Sr3Fe2IrO9 (P-3m1, no. 164) was studied in r²SCAN+U, where its bulk/shear modulus ratio equals 1.98, its longitudinal sound velocity equals 6.40 km s⁻¹, its sound velocity v_T (shear mode) equals 3.52 km s⁻¹, its v_m equals 3.92 km s⁻¹, its Debye temperature θ_D equals 506 K and its κ_ph,min equals 1.4 W m⁻¹ K⁻¹. Ni3(PO4)2 (P-1, no. 2) was studied in r²SCAN+U, where its bulk/shear modulus ratio equals 2.33, its longitudinal sound velocity equals 6.02 km s⁻¹, its sound velocity v_T (shear mode) equals 3.15 km s⁻¹, its v_m equals 3.52 km s⁻¹, its Debye temperature θ_D equals 473 K and its κ_ph,min equals 1.4 W m⁻¹ K⁻¹. ZrPtSi2 (Cmcm, no. 63) was studied in r2SCAN meta-GGA (remark: metallic, and in good metals electrons carry most of the heat), where its bulk/shear modulus ratio equals 2.15, its longitudinal sound velocity equals 5.62 km s⁻¹, its sound velocity v_T (shear mode) equals 3.01 km s⁻¹, its v_m equals 3.36 km s⁻¹, its Debye temperature θ_D equals 394 K and its κ_ph,min equals 1.0 W m⁻¹ K⁻¹. Ta6FeGa (Pm-3) was studied in r2SCAN meta-GGA (remark: metallic, and in good metals electrons carry most of the heat), where its bulk/shear modulus ratio equals 2.00, its longitudinal sound velocity equals 4.62 km s⁻¹, its sound velocity v_T (shear mode) equals 2.53 km s⁻¹, its v_m equals 2.82 km s⁻¹, its Debye temperature θ_D equals 328 K and its κ_ph,min equals 0.82 W m⁻¹ K⁻¹. Within r2SCAN meta-GGA, Mg3ZrIn4 (I4/mmm) (remark: metallic, and in good metals electrons carry most of the heat) is found to have a bulk/shear modulus ratio of 2.63, a longitudinal sound velocity of 3.97 km s⁻¹, a sound velocity v_T (shear mode) of 1.99 km s⁻¹, a v_m of 2.24 km s⁻¹, a Debye temperature θ_D of 238 K and a κ_ph,min of 0.56 W m⁻¹ K⁻¹. Within r2SCAN meta-GGA, Ca2AuGa (Amm2, no. 38) (remark: metallic, and in good metals electrons carry most of the heat) is found to have a bulk/shear modulus ratio of 3.32, a longitudinal sound velocity of 3.27 km s⁻¹, a sound velocity v_T (shear mode) of 1.51 km s⁻¹, a v_m of 1.71 km s⁻¹, a Debye temperature θ_D of 172 K and a κ_ph,min of 0.40 W m⁻¹ K⁻¹. Within r2SCAN meta-GGA, SrZr(AsO4)2 (P-3m1) is found to have a bulk/shear modulus ratio of 1.95, a longitudinal sound velocity of 5.49 km s⁻¹, a sound velocity v_T (shear mode) of 3.03 km s⁻¹, a v_m of 3.37 km s⁻¹, a Debye temperature θ_D of 405 K and a κ_ph,min of 1.0 W m⁻¹ K⁻¹. Within r2SCAN meta-GGA, Ta2PdS5 (C2/m, no. 12) (remark: metallic, and in good metals electrons carry most of the heat) is found to have a bulk/shear modulus ratio of 2.95, a longitudinal sound velocity of 3.72 km s⁻¹, a sound velocity v_T (shear mode) of 1.80 km s⁻¹, a v_m of 2.02 km s⁻¹, a Debye temperature θ_D of 224 K and a κ_ph,min of 0.57 W m⁻¹ K⁻¹. Mg2Pd4GaSn (R-3m, no. 166) was studied in r2SCAN meta-GGA (remark: metallic, and in good metals electrons carry most of the heat), where its bulk/shear modulus ratio equals 2.81, its longitudinal sound velocity equals 4.68 km s⁻¹, its sound velocity v_T (shear mode) equals 2.30 km s⁻¹, its v_m equals 2.58 km s⁻¹, its Debye temperature θ_D equals 306 K and its κ_ph,min equals 0.82 W m⁻¹ K⁻¹. Within r2SCAN meta-GGA, Gd3CCl3 (I4132, no. 214) (remark: metallic, and in good metals electrons carry most of the heat) is found to have a bulk/shear modulus ratio of 1.52, a longitudinal sound velocity of 3.98 km s⁻¹, a sound velocity v_T (shear mode) of 2.36 km s⁻¹, a v_m of 2.61 km s⁻¹, a Debye temperature θ_D of 276 K and a κ_ph,min of 0.61 W m⁻¹ K⁻¹. Sr5Mg4In4 (I4/m, no. 87) was studied in r2SCAN meta-GGA (remark: metallic, and in good metals electrons carry most of the heat), where its bulk/shear modulus ratio equals 3.09, its longitudinal sound velocity equals 3.29 km s⁻¹, its sound velocity v_T (shear mode) equals 1.56 km s⁻¹, its v_m equals 1.76 km s⁻¹, its Debye temperature θ_D equals 165 K and its κ_ph,min equals 0.35 W m⁻¹ K⁻¹. Within r2SCAN meta-GGA, Mg4GaGe3 (Pmm2, no. 25) (remark: metallic, and in good metals electrons carry most of the heat) is found to have a bulk/shear modulus ratio of 2.84, a longitudinal sound velocity of 4.65 km s⁻¹, a sound velocity v_T (shear mode) of 2.28 km s⁻¹, a v_m of 2.56 km s⁻¹, a Debye temperature θ_D of 282 K and a κ_ph,min of 0.70 W m⁻¹ K⁻¹. Within r2SCAN meta-GGA, V2Cr2Al (R-3m, no. 166) (remark: metallic, and in good metals electrons carry most of the heat) is found to have a bulk/shear modulus ratio of 1.33, a longitudinal sound velocity of 5.88 km s⁻¹, a sound velocity v_T (shear mode) of 3.60 km s⁻¹, a v_m of 3.98 km s⁻¹, a Debye temperature θ_D of 498 K and a κ_ph,min of 1.3 W m⁻¹ K⁻¹. Zr2GaAl3 (R-3m, no. 166) was studied in r2SCAN meta-GGA (remark: metallic, and in good metals electrons carry most of the heat), where its bulk/shear modulus ratio equals 1.21, its longitudinal sound velocity equals 6.97 km s⁻¹, its sound velocity v_T (shear mode) equals 4.37 km s⁻¹, its v_m equals 4.81 km s⁻¹, its Debye temperature θ_D equals 554 K and its κ_ph,min equals 1.3 W m⁻¹ K⁻¹. K2SrBr4 (Pbam, no. 55) was studied in r²SCAN+rVV10, where its bulk/shear modulus ratio equals 2.19, its longitudinal sound velocity equals 2.98 km s⁻¹, its sound velocity v_T (shear mode) equals 1.58 km s⁻¹, its v_m equals 1.77 km s⁻¹, its Debye temperature θ_D equals 160 K and its κ_ph,min equals 0.32 W m⁻¹ K⁻¹. Within r2SCAN meta-GGA, Nb5CrMn4 (P4/mmm) (remark: metallic, and in good metals electrons carry most of the heat) is found to have a bulk/shear modulus ratio of 2.23, a longitudinal sound velocity of 6.40 km s⁻¹, a sound velocity v_T (shear mode) of 3.39 km s⁻¹, a v_m of 3.79 km s⁻¹, a Debye temperature θ_D of 464 K and a κ_ph,min of 1.2 W m⁻¹ K⁻¹.